- HgIn$_{4}$Te$_{3}$ [P2/c]: r2SCAN volumetric mass density 7.20 g/cm3, E$_{hull}$ (compound itself excluded from the hull) 67 meV per atom, cohesive energy 2.41 eV/atom, electronic DOS g(E$_{F}$) 0.31 per eV per atom